Computed values

Calculations on NbLiAs$_2$O$_6$ (C2) with r2SCAN yield a formation energy of -1.97 eV per atom.
With r2SCAN+U, we obtain for Co2B2O5 (P-1) a calculated least direct gap of 3.39 eV.
Calculations on NiHf$_6$As$_2$ (P$\bar{6}$2m) with r2SCAN yield a states at Fermi level with spin-orbit coupling of 0.58 per eV per atom.
With HSE06, we obtain for NiTi$_2$La (P4/mmm) a volume of 18.8 Å³ per atom.
With r2SCAN+U, we obtain for a statistically disordered mixed crystal of ZnV$_{1.25}$Al$_{0.75}$O$_4$ (I4$_1$/a) a density of 4.97 g/cm³ and a volume above Vegard's law of 0.2 %.
Calculations on Pt$_2$TiSe$_6$ (P$\bar{3}$m1) (external pressure of 8 GPa) with r2SCAN+D3(BJ) yield a volume of 18.9 Å³ per atom.
Calculations on AuMg$_{11}$Sr (C2/m) with r2SCAN yield a colour CIELAB (L*) of 92, a colour CIELAB (a*) of 0.00, a colour CIELAB (b*) of 0.00 and a colour CIELAB (C*) of 0.00.
Calculations on Au2AsP2 (C2/m) with r2SCAN yield a field gradient Vzz (As) of -11.1 ×10²¹ V/m², a field gradient's asymmetry (As) of 0.15, a quadrupole coupling size (As) of 83.2 MHz, a highest NQR line (As) of 41.8 MHz, a field gradient Vzz (P) of -7.13 ×10²¹ V/m² and a field gradient's asymmetry (P) of 0.70.